We ran r2SCAN+rVV10 on monoclinic barium disulfide (#15) and found that its electron effective mass me* along the a direction is 0.22 mₑ, its electron effective mass along [010] is 0.78 mₑ and its conduction-band effective mass normal to the (001) plane is 7.1 mₑ.
We ran r2SCAN on LiCm5S8 (I-4) and found that its me* in the ab plane is 0.69 mₑ and its me*[001] is 1.2 mₑ.
We ran r2SCAN+rVV10 on monoclinic SrLaAgTe₃ (#12) and found that its me*[001] is 0.28 mₑ, its electron effective mass along [010] is 0.34 mₑ and its me* (⊥ bc) is 1.0 mₑ.
We ran r2SCAN on orthorhombic AlVMoO₇ (#62) and found that its electron effective mass along [010] is 1.7 mₑ.
When orthorhombic TlZnPdF₆ (#74) is calculated with r2SCAN, the electron effective mass me* along the a direction is 5.4 mₑ, the me*[001] is 7.8 mₑ and the electron effective mass along [010] is 16 mₑ.
We ran r2SCAN+rVV10 on VS2 (Fmm2) and found that its me*[001] is 1.0 mₑ and its electron effective mass me* along the a direction is 1.5 mₑ.
We ran r2SCAN on triclinic Sr₂AgCuF₈ (#2) and found that its effective mass of electrons in the [1−10] direction is 8.3 mₑ.
When tetragonal Na₂YAcF₈ (#119) is calculated with r2SCAN, the me* in the ab plane is 0.57 mₑ and the me*[001] is 0.60 mₑ.